Simulation summary

Formula, Symmetry, Functional, Conventional cell volume (6 atoms) [Å³]
Ti₃W₂Rh, P4/mmm, SG4, 90.93